Simulation summary

With r2SCAN+rVV10, we obtain for C14H12F3NO4 [P-1] an electrons per atom (filled shells, C 2p) of 2.6, a band centre from the valence band top (filled shells, C 2p) of -5.55 eV, an electrons per atom (filled shells, H 1s) of 0.7, a band centre from the valence band top (filled shells, H 1s) of -5.56 eV, an electrons per atom (filled shells, O 2p) of 4.3 and a band centre from the valence band top (filled shells, O 2p) of -4.90 eV.

Calculations on the Y-Sc-Al compound YSc₃Al₄ [Pmma] with DFT (r2SCAN) yield an elastic constant (C44) of 69.1 GPa, an elastic constant (C55) of 31.8 GPa and an elastic constant (C66) of 80.3 GPa.

With DFT (r2SCAN), we obtain for Cr2IrB2 [Pnnm] a shear modulus of 145 GPa, a Young's modulus of 358 GPa, a Poisson ratio of 0.24, a density of 10.4 g/cm³, a hydrostatic bulk modulus of 225 GPa and a universal anisotropy index of 0.53.

With r2SCAN fit to orders, Monte Carlo, we obtain for Ra4Ir2O9 [P-3m1] (transition: Curie) a Curie temperature by the fit to orders of 268 K.

With DFT (r2SCAN), we obtain for V_O–Hᵢ in alpha-quartz GeO₂ a binding energy (positive if they attract) (v_O(0) + H_i(+1) → v_O–H_i(+1)) of 0.24 eV.

With r2SCAN+rVV10, we obtain for MgCdSeS [P3m1] a bulk over shear modulus of 3.50, a longitudinal sound speed of 4.40 km/s, a transverse sound speed of 2.00 km/s, a mean sound speed of 2.26 km/s, a Debye temperature of 228 K and a minimum lattice thermal conductivity of 0.54 W/(m K).

With r2SCAN with HSE06's shift, we obtain for a-Hf₀.₅₇Ta₀.₂₉Zr₀.₁₄Ox (remark: a learned potential made the glass) a theoretical Tauc gap of 4.960 eV and a refractive index at 633 nm of 2.133.

With DFT (r2SCAN), we obtain for Sc3As2 [Pnma] a net magnetic moment of 0.2 μB/atom.

Calculations on CsCeCuI6 [C2] with r2SCAN+rVV10 yield a formation energy of -1.1 eV/atom.

Calculations on a-Zn₀.₆₄In₀.₂₂Zr₀.₁₄Ox with r2SCAN+rVV10 (remark: a learned potential made the glass; this method failed its lab check; its conductivities tend to be low) yield a Allen-Feldman thermal conductivity (600 K) of 0.951 W/(m K).

Calculations on the lithium yttrium ruthenium oxide LiY₂RuO₆ [C2/m] with DFT (r2SCAN) yield a volume of 11 Å³/atom.

With PBEsol+D3, we obtain for Mg₂CdZnSeS₃ [Cm] (remark: doubtful: it includes the strain energy of another functional's geometry) an energy of mixing from Mg2CdZnSe4 and Mg2CdZnS4 in the I-42m structure of 3.444 meV/atom.